Computed values

Calculations on TaRh3 (R-3m) with DFT-r2SCAN yield a real part of the dielectric function at 633 nm of 15 and an imaginary part of the dielectric constant at a wavelength of 633 nm of 24.
Calculations on Sc6PtZn5 intermetallic (#65) with DFT-r2SCAN yield a real part of the dielectric function at 633 nm of -0.19 and an imaginary part of the dielectric constant at a wavelength of 633 nm of 15.
Calculations on ordered Ba2Mg0.5Zn0.5 (#123) with DFT-r2SCAN yield a real part of the dielectric function at 633 nm of -4.7 and an imaginary part of the dielectric constant at a wavelength of 633 nm of 7.4.
With DFT-r2SCAN, we obtain for Hf3MnIr2 intermetallic (#65) a real part of the dielectric function at 633 nm of 9.4 and an imaginary part of the dielectric constant at a wavelength of 633 nm of 23.
Calculations on Y3SbSe2 (#71) with r2SCAN+rVV10 yield a real part of the dielectric function at 633 nm of 1.7 and an imaginary part of the dielectric constant at a wavelength of 633 nm of 2.4.
Calculations on Mn2FeSi (Pmmm) with DFT-r2SCAN yield a real part of the dielectric function at 633 nm of 3.2 and an imaginary part of the dielectric constant at a wavelength of 633 nm of 27.
With DFT-r2SCAN, we obtain for Ti2W2Mn (I4/mmm) a real part of the dielectric function at 633 nm of 4.3 and an imaginary part of the dielectric constant at a wavelength of 633 nm of 24.
With DFT-r2SCAN, we obtain for strontium nickel phosphide (SrNi3P3) (#223) a real part of the dielectric function at 633 nm of -15 and an imaginary part of the dielectric constant at a wavelength of 633 nm of 11.
With DFT-r2SCAN, we obtain for tantalum manganese silicide (Ta2Mn3Si) (#194) a real part of the dielectric function at 633 nm of 1.8 and an imaginary part of the dielectric constant at a wavelength of 633 nm of 29.
Calculations on RuPt2Sn4 intermetallic (#166) with DFT-r2SCAN yield a real part of the dielectric function at 633 nm of 1.6 and an imaginary part of the dielectric constant at a wavelength of 633 nm of 16.
Calculations on zirconium ruthenium boride (Zr3RuB7) (#63) with DFT-r2SCAN yield a real part of the dielectric function at 633 nm of 3.4 and an imaginary part of the dielectric constant at a wavelength of 633 nm of 19.
With DFT-r2SCAN, we obtain for SrCa2MgRh intermetallic (#123) a real part of the dielectric function at 633 nm of -3.7 and an imaginary part of the dielectric constant at a wavelength of 633 nm of 9.9.